BaCdSbF (P4/nmm), (100) surface, ending in BaCdSbF over BaCdSbF, from the bulk band edges | HSE06 | surface electron affinity: 2.68 eV
monoclinic InAlPAs (Cm), (010) slab, 6.1-Å-thick slab | WC | surface electron affinity: 4.72 eV
rhombohedral TiP2S6 (R3), 2D form, 2L | HSE06+D3 | surface electron affinity: 4.71 eV
monoclinic Rb2BaSn2Se4 (C2/m), (100) slab, 8.1-Å-thick slab | PBEsol | surface electron affinity: 3.32 eV
scandium iodide (ScI3), lutetium substituting for scandium (Lu_{Sc}) in a sheet, on 1 of 8 sublattice sites | PBEsol | electron affinity: 4.07 eV
SnAt2, sheet | r²SCAN+rVV10 | electron affinity: 3.75 eV
orthorhombic Ta2Pt3S8 (Pbam), (110) slab, Pt termination above S, S and Ta, from the bulk band edges | r2SCAN | surface electron affinity: 4.71 eV
rhombohedral SbI3 (R-3), (10-14) surface, ending in I (out of SbI2) over half a plane of I, SbI (out of SbI2) and SbI2, from the bulk band edges | HSE06 | surface electron affinity: 3.84 eV
ZnBeSe2 (Cm), (11-3) surface, ending in Se over ZnBeSe, from the bulk band edges | HSE06 | surface electron affinity: 2.84 eV
lacunar spinel V4GaSe8 (F-43m), (001) surface, 10.0 Å film | HSE06 (remark: doubtful: the cells may differ in a second way, such as a distortion that only some of them made, so their differences needn't come from the stated change) | surface electron affinity: 4.90 eV
triclinic Nb2S9 (P-1), (1-10) slab, S termination above S and 2 S, from the bulk band edges | r²SCAN+rVV10 | surface electron affinity: 3.81 eV
monoclinic calcium metaniobate (CaNb2O6) (C2/m), (010) slab, 3.8-Å-thick slab | HSE12s | surface electron affinity: 3.39 eV
orthorhombic MgGaF5 (C2221), (130) slab, F termination above F and Ga, from the bulk band edges | r2SCAN | surface electron affinity: 4.40 eV
rhombohedral ZnGa4As4S (R3m), (11-20) slab, ZnGa4As4S termination above ZnGa4As4S, from the bulk band edges | HSE06 | surface electron affinity: 3.82 eV
triclinic Cs3InP2 (P-1), (001) slab, Cs termination above Cs and Cs, from the bulk band edges | r²SCAN+rVV10 | surface electron affinity: 0.80 eV
AgGaTeSe (I212121), (011) surface, ending in Ag over Te, from the bulk band edges | HSE06 | surface electron affinity: 4.20 eV